Calculated properties

monoclinic Cu2Ga4Zr3 in #12 | r2SCAN | shear modulus 74.0 GPa | Young's modulus 186 GPa | Poisson ratio 0.26 | density 7.46 g/cm³ | hydrostatic bulk modulus 125 GPa | universal anisotropy index 0.98
orthorhombic AsS3Sb in #31 | r²SCAN+D3(BJ) | computed smallest direct gap 1.329 eV
monoclinic C7H12Cl6N6O6 in #5 | r²SCAN+rVV10 | elastic constant (C44) 16.8 GPa | elastic constant (C55) 11.9 GPa | elastic constant (C66) 5.4 GPa | elastic constant (C15) 2.1 GPa | elastic constant (C25) 6.2 GPa | elastic constant (C35) 10.0 GPa
orthorhombic MgPtSi in #62 | MACE-MPA-0 (machine-learned potential) | shear modulus (Hill average) 25.34 GPa | Young's modulus (Hill average) 70.93 GPa | Poisson's ratio (Hill average) 0.399 | longitudinal speed of sound in a polycrystal 4.232 km/s | transverse speed of sound in a polycrystal 1.732 km/s | elastic Debye temperature 230.6 K